DFT results

HSE gives triclinic AgV2F12 (#2) a calculated monolayer band gap of 3.03 eV.

r²SCAN gives NbSi2 on CdTe(001) a specific interfacial energy of 1.42 J/m2.

r²SCAN gives monoclinic BaIr4Se8 (#12) a stiffness matrix element C44 of 46.4 GPa, a stiffness matrix element C55 of 59.2 GPa, a stiffness matrix element C66 of 51.3 GPa, a stiffness matrix element C15 of 3.4 GPa, a stiffness matrix element C25 of 8.3 GPa and a stiffness matrix element C35 of -3.6 GPa.

r²SCAN predicts that trigonal NaCeAu2P2 (#164) has an intraband plasma frequency of 1.24 eV, an RMS Fermi velocity of 4.32 ×10⁵ m/s, an interconnect figure of merit ρλ of 151 ×10⁻¹⁶ Ω m², a minimum plasma energy ħω_p of 0.94 eV, a largest principal plasma frequency of 1.37 eV and a resistivity–mean free path product along the best axis of 131 ×10⁻¹⁶ Ω m².

r²SCAN gives the cubic CoPt3 (111) surface (#221) (top layer CoPt3, then CoPt3) a magnetic moment within the atomic spheres of the uppermost Co atoms of 2.30 μ_B and a magnetic moment within the atomic spheres of the uppermost Pt atoms of 0.25 μ_B.

r2SCAN+U predicts that rhombohedral La2ZnNiO6 (#148) has a volumetric mass density of 7.19 g/cm^3 and an energy above the lowest-energy combination of other phases of 2 meV atom⁻¹.

HSE06 + spin-orbit coupling predicts that monoclinic Ca2GaGeP (#11) has a 600 K undoped thermopower along the axis of third-highest σ of 63 uV/K and a 900 K undoped thermopower along the axis of third-highest σ of 63 uV/K.

r²SCAN gives tetragonal ordered Cd0.5Zn0.5GeAs2 (#82) (at 600 kelvin) an a-axis lattice thermal conductivity of 4.6 W m⁻¹ K⁻¹, a b-axis lattice thermal conductivity of 4.6 W m⁻¹ K⁻¹ and a lattice thermal conductivity along the c axis of 4.7 W m⁻¹ K⁻¹.

r2SCAN+rVV10 predicts that triclinic C7H10CuO10 (#2) has a Bader partial charge averaged over Cu sites of 1.32 e, a Bader partial charge averaged over H sites of 0.55 e, a Bader partial charge averaged over C sites of 0.79 e and a Bader partial charge averaged over O sites of -1.24 e.

r2SCAN shifted to the HSE06 gap + spin-orbit coupling gives Bi2AlSe4Br (C2/m) a static index of refraction (electronic only) of 3.28, a high-frequency relative permittivity of 10.8, a RI at 589 nm of 4.11, an optical anisotropy Δn in the long-wavelength limit of 0.308, a double refraction for 589 nm light of 0.612 and a threshold energy for direct absorption of 1 per micrometer of 1.77 eV.

r2SCAN+D3(BJ) gives the neutral point defect Se_Al (site 1 of 2) in triclinic ZnAl2SeTe3 (#1) (periodic cell with 35 atoms) a calculated largest spacing between adjacent energy levels near the Fermi level of 0.666 eV and a calculated HOMO-LUMO gap of 0.397 eV.

r2SCAN with HSE06 band edges gives the point defect Li_Zn in rhombohedral ordered Ba1.5Sr0.5ZnWO6 (#160) (on the 3a site, fractional coordinates 0, 0, 0.63) a number of unpaired electrons in the +2 charge state of 1, a number of unpaired electrons in the +1 charge state of 0.00 and a number of unpaired electrons in the -1 charge state of 0.00.